Calculations on tetragonal Mg₆FeS₆O₂ (#139) with rVV10 (remark: another spin order may be lower) yield a total magnetic moment of 2.00 μB per formula unit.
Calculations on cubic Sn₈P₇S (#225) with r²SCAN yield a total spin moment per formula unit of 0.00 μB.
With r²SCAN, we obtain for Co2MnO5(OH) (P1) (remark: the magnetic order is undecided) a net magnetic moment of 2.0 μB/formula unit.
Calculations on monoclinic AlHF₂ (#5) with r2SCAN+rVV10 yield a total magnetic moment of 0.00 μB/formula unit.